DFT results

r2SCAN run on Sc6AsS5 (C2/m) finished: volume of the unit cell (Z = 2) = 435.8 Å³